Calculated properties

According to DFT (r2SCAN), W$_8$Ta$_2$Ti (space group C2/m) has a unit cell volume of 356.0 Å³ and a number of atoms in the cell of 22.
At the DFT (r2SCAN) level, V4Si (space group R-3c) shows a unit cell volume (hexagonal axes, Z = 24) of 1544 Å³.
At the DFT (PBE) level, Pd5Co3Ni2 (space group Cmmm) shows a unit cell volume (20 atoms) of 266.1 Å³.
According to vdW-DF2, CsVSSe2 (space group P-1) has a cell volume of 321.2 Å³ and a number of atoms in the cell of 10.
At the DFT (r2SCAN) level, ordered Cd$_{0.5}$Zn$_{0.5}$S$_{0.25}$Se$_{0.75}$ (space group R3m) shows a volume of the conventional unit cell (hexagonal axes, 24 atoms) of 596.8 Å³.
According to r2SCAN+rVV10, KF (space group Fm-3m) has a unit cell volume of 147.2 Å³, a number of formula units Z of 4 and a volume per atom of 18.40 Å³.
At the DFT (r2SCAN) level, Zr15VO32 (space group P1) shows a cell volume of 560.6 Å³ and a number of atoms in the cell of 48.
At the MACE-MPA-0+D3(BJ) (machine-learned potential) level, ordered SrZr$_{0.5}$Ti$_{0.5}$O$_3$ (space group Amm2) shows a unit-cell volume of 270.2 Å³ and a number of atoms in the cell of 20.
According to PBE+U, V$_8$KO$_{13}$ (space group P1) has a volume of the conventional unit cell of 256.5 Å³ and a number of formula units Z of 1.
At the DFT (PBEsol) level, CuNiZr$_4$ (space group P4/mmm) shows a unit-cell volume of 109.9 Å³ and a number of atoms in the cell of 6.
According to DFT (PBE), SrC$_2$-I has a unit cell volume (6 atoms) of 115.9 Å³.
According to PET-OMAD-S (machine-learned potential), Al$_2$Ir (space group P$\bar{6}$2m) has a cell volume (Z = 3) of 128.9 Å³ and a volume per atom of 14.32 Å³.